r2SCAN + spin-orbit coupling run on LiZnSb [F-43m], holes (remark: The undoped crystal's own electrons and holes change the coefficient by 10 μV/K or more up to 10¹⁸ per cm³ at 900 K, and the second set's often at heavier doping and lower temperature too. Those values hang on the gap, and on giving electrons and holes the same relaxation time. r2SCAN usually makes a gap too narrow. HSE06 gives these bands a gap of 1.17 eV) finished: thermopower at 900 K for a doping level of 1e+18 cm⁻³ = 512 uV/K, thermopower at 900 K for a doping level of 1e+19 cm⁻³ = 354 uV/K, thermopower at 900 K for a doping level of 1e+20 cm⁻³ = 179 uV/K
DFT-r2SCAN run on α-CaF₂, point defect La_Ca (remark: the host may rearrange around La_Ca(-1); the host may rearrange around La_Ca(-2); some electrons of La_Ca(-2) may be the host's own; a lower state of La_Ca(-2) may be missing) finished: (-1/-2) CTL above the VBM = 8.13 eV
r2SCAN + spin-orbit coupling run on Zn₃Sb₂ [C2/m, no. 12], n-type carriers (remark: The undoped crystal's own electrons and holes change the coefficient by 10 μV/K or more up to 10¹⁹ per cm³ at 300 K, up to 10¹⁹ at 600 K and up to 10²⁰ at 900 K, and the second set's often at heavier doping and lower temperature too. Those values hang on the overlap, and on giving electrons and holes the same relaxation time. r2SCAN can close a real gap. HSE06 gives these bands no gap) finished: max. power factor/τ (T = 300 K) = 17 ×10¹⁰ W/(m K² s), max. power factor/τ (T = 600 K) = 43 ×10¹⁰ W/(m K² s), max. power factor/τ (T = 900 K) = 66 ×10¹⁰ W/(m K² s)
DFT-r2SCAN run on Au₄GeP₁₀ [R3m, no. 160] finished: plasma frequency = 1.96 eV, Fermi velocity v_F (rms) = 5.65 ×10⁵ m/s, product of electrical resistivity ρ and carrier mean free path λ = 74.8 ×10⁻¹⁶ Ω m², lowest plasma frequency ω_p = 1.83 eV, highest plasma frequency ω_p in any direction = 2.02 eV, ρ × λ (best axis) = 70.5 ×10⁻¹⁶ Ω m²
r2SCAN+rVV10 run on BaSr₂GeO [P4/mmm, no. 123] finished: interband ε_2 at 0.5 eV = 9.8, interband ε_2 at 0.75 eV = 9.1, interband ε_2 at 1 eV = 8.9, interband ε_2 at 1.25 eV = 8.9, interband ε_2 at 1.5 eV = 9.6, interband ε_2 at 2 eV = 9.8
DFT-r2SCAN run on MgZr₂N₃ [C2/m, no. 12], (101̄) surface finished: E_vac − E_F = 2.18 eV
HSE06 + spin-orbit coupling run on Y₄Al₄O₁₁ [P1, no. 1], positive charge carriers (holes) finished: thermopower at 600 K for a doping level of 1e+18 cm⁻³ = 633 uV/K, thermopower at 600 K for a doping level of 1e+19 cm⁻³ = 434 uV/K, thermopower at 600 K for a doping level of 1e+20 cm⁻³ = 237 uV/K, thermopower at 600 K for a doping level of 1e+21 cm⁻³ = 61 uV/K
DFT-HSE06 run on Cd₈S₂Te₅Se [P1, no. 1] finished: average volume per atom = 31.8 Å^3/atom
r2SCAN+rVV10 run on Na₃CeAc₂S₆ [C2/m, no. 12] finished: size of the spin moment per cerium atom with spin-orbit interaction included = 0.98 μB, total spin magnetization with SOC = 0.99 μB per formula unit
r2SCAN+rVV10 run on K3Be2Cl8 [R-3m] finished: magnetic moment = 0.08 μB per atom
r2SCAN+rVV10 run on C₉H₇NS₂ [P2₁/c, no. 14] finished: shortest H–N bond length = 1.03 Å, shortest C–H bond length = 1.08 Å, shortest C–N bond length = 1.35 Å, NN C–C separation = 1.36 Å, shortest C–S bond length = 1.68 Å
DFT-r2SCAN run on GdCr2Si2 [I4/mmm] (remark: metallic, and in good metals electrons carry most of the heat) finished: bulk-to-shear modulus ratio = 1.41, longitudinal speed of sound = 5.60 km/s, sound velocity v_T (shear mode) = 3.38 km/s, average speed of sound = 3.74 km/s, Debye temperature = 431 K, amorphous limit of the lattice thermal conductivity = 1.0 W/mK